{"formula": "Au2SnBi", "sg": "Pmmn, orthorhombic", "xc": "r²SCAN+rVV10", "cell volume per atom [A^3/atom]": 23.9}
{"formula": "Ba2BeN2", "sg": "I4/mmm", "case": "-0.75% uniaxial strain along [100]", "xc": "mBEEF", "strain energy [meV per atom]": 0.405, "longitudinal stress in uniaxial tension (+) or compression (−) [GPa]": -0.621}
{"formula": "Fe2NiCu", "sg": "P4mm, tetragonal", "xc": "DFT (r2SCAN)", "ħω_p (intraband, unscreened) [eV]": 6.28, "lowest of the three principal unscreened plasma energies [eV]": 5.95, "lowest volume plasmon energy E_p [eV]": 11.46, "quasi-static Q_LSPR (−ε_1/ε_2) at 633 nm": 0.50, "solar absorptivity of the opaque material [%]": 33, "T_vis of a 10 nm film [%]": 24}
{"formula": "MnH2CPO6", "sg": "C2/m, monoclinic", "xc": "r²SCAN+U", "T_N [K]": 11, "mean-field ordering temperature [K]": 18, "Weiss temperature θ_W [K]": -7.1, "spin-wave bandwidth [meV]": 2.3, "highest magnon speed [km/s]": 0.86, "lowest magnon velocity [km/s]": 0.37}
{"formula": "K3FeO3", "sg": "C2/m, monoclinic", "case": "at 300 K", "xc": "r²SCAN+U", "lattice thermal conductivity along the a axis [W/(m·K)]": 1.6, "lattice thermal conductivity along [010] [W/(m·K)]": 1.1, "lattice thermal conductivity along [001] [W/(m·K)]": 1.2}
{"formula": "magnesium sesquicarbide (Mg2C3)", "sg": "C2/m, monoclinic", "case": "+1.2% uniaxial strain along [001]", "xc": "hybrid DFT (HSE06)", "remark": "without LO-TO splitting", "highest-frequency Γ mode without LO–TO splitting [cm^-1]": 1744}
{"formula": "Cd2BeSSe2", "sg": "P3m1", "xc": "DFT-PBEsol", "Debye temperature (elastic) [K]": 231.0}
{"formula": "Tl3BSe3", "sg": "P2_1/m, monoclinic", "xc": "r²SCAN+rVV10 shifted to the HSE06 gap", "computed optical absorption onset relative to E_g [eV]": 0.63, "optical absorption edge at 10 μm⁻¹ (direct transitions only) [eV]": 2.33, "589 nm absorption coefficient due to k-conserving transitions [per μm]": 2.8, "ideal solar cell efficiency η (thickness L = 0.5 μm, direct absorption) [%]": 17.5}
{"formula": "CsBe2(HPO4)(PO4)", "sg": "P-1", "xc": "r²SCAN shifted to the HSE06 gap", "refractive index at 589 nm for light polarized at 34° to a": 1.58, "index of refraction at 589 nm for light polarized 25° from the c-axis": 1.58, "refractive index at 589 nm in a direction 43° from the b axis": 1.60}
{"formula": "TlLa(SO3)2", "sg": "C2/c, monoclinic", "xc": "DFT (r2SCAN)", "average QTAIM atomic volume of Tl [Å³]": 30.9, "average QTAIM atomic volume of La [Å³]": 18.3, "average QTAIM atomic volume of S [Å³]": 12.4, "average QTAIM atomic volume of O [Å³]": 16.3}
{"formula": "GST124 (GeSb2Te4)", "sg": "R3m, rhombohedral", "case": "valence-band holes", "xc": "r²SCAN with spin–orbit coupling", "remark": "The undoped crystal's own electrons and holes change the coefficient by 10 μV/K or more up to 10¹⁹ per cm³ at 300 K, up to 10²⁰ at 600 K and up to 10²⁰ at 900 K, and the second set's often at heavier doping and lower temperature too. Those values hang on the overlap, and on giving electrons and holes the same relaxation time. r2SCAN can close a real gap. HSE06 gives these bands no gap", "S (600 K, doping 1e+18 cm⁻³) [uV/K]": 44, "S (600 K, doping 1e+19 cm⁻³) [uV/K]": 61, "S (600 K, doping 1e+20 cm⁻³) [uV/K]": 113, "S (600 K, doping 1e+21 cm⁻³) [uV/K]": 40}
{"formula": "ZnBeS2", "sg": "R3m, rhombohedral", "xc": "DFT (r2SCAN)", "conduction-band Fröhlich electron–phonon coupling constant": 0.710, "stabilisation energy of the electron polaron [meV]": 40, "e⁻ polaron eff. mass [m₀]": 0.46, "α_h": 0.933, "hole polaron binding energy [meV]": 53, "polaron-renormalized hole effective mass [m₀]": 0.82}
{"formula": "benzenesulfonamide (C6H7NO2S)", "sg": "Pc, monoclinic", "case": "V_O center, site 2a at 0.67 0.15 0.26, in equilibrium with the phases into which the crystal would decompose", "xc": "r²SCAN+rVV10 with HSE06 band edges", "remark": "further charges may be stable", "defect formation energy at mid-gap [eV]": 0.12}
{"formula": "CoPdO3", "sg": "R3c, rhombohedral", "xc": "PET-OMAD-S (machine-learned potential)", "elastic tensor component C44 [GPa]": 74.86, "Poisson's ratio (Voigt–Reuss–Hill average)": 0.361, "longitudinal wave speed c_L in a polycrystal [km/s]": 6.685, "aggregate shear-wave velocity V_S [km/s]": 3.116, "Debye temperature (elastic) [K]": 489.9}
{"formula": "Na2Zn2Se3", "sg": "C2/c, monoclinic", "xc": "DFT (r2SCAN)", "B_0 [GPa]": 37}
{"formula": "MgS0.625Se0.375/CdS0.9375Se0.0625 on InP(110)", "xc": "HSE06 with spin–orbit coupling", "conduction band offset E_c(second layer) − E_c(first layer) [eV]": -1.218, "computed band gap E_g of the first layer [eV]": 3.582, "computed band gap E_g of the second layer [eV]": 2.028}